DFT results

LaAc3Fe2Ga2O12 in R32 by DFT-r2SCAN => volume of the unit cell (hexagonal axes) 742.2 Å³, number of atoms in the cell 60
PtAu in R-3m by DFT-PBE => conventional cell volume (hexagonal axes, Z = 3) 100.5 Å³
Nb3V5Ag in Imm2 by PET-OMat-S (machine-learned potential) => unit-cell volume (18 atoms) 282.3 Å³
CeCo4B in P6/mmm by DFT-r2SCAN => volume of the conventional unit cell (Z = 2) 148.4 Å³
Cd3F2Br4 in I4/mmm by PET-MAD-S 1.6 (machine-learned potential) => conventional cell volume (18 atoms) 541.1 Å³
Au2CaSnS3Te in Cm by DFT-r2SCAN => unit cell volume 430.2 Å³, number of formula units Z 2, volume per atom 26.89 Å³
Ti2SiGe in C2/m by DFT-PBEsol => unit cell volume 119.3 Å³, number of formula units Z 2
Ta3Re3O in Fd-3m by DFT-r2SCAN => unit cell volume 1669 Å³, number of atoms in the cell 112
GaAl2B5N8 in Pm by DFT-PBEsol => volume of the unit cell (16 atoms) 122.7 Å³, volume per atom 7.667 Å³
Cs2K2SnGeF12 in C2 by DFT-PBEsol => unit cell volume 783.9 Å³, number of atoms in the cell 36, volume per atom 21.77 Å³
germanium in P43212 by DFT-r2SCAN => volume of the unit cell (12 atoms) 250.9 Å³
PtFeF4 in I4/mcm by PBE+U => unit cell volume 301.7 Å³, number of formula units Z 4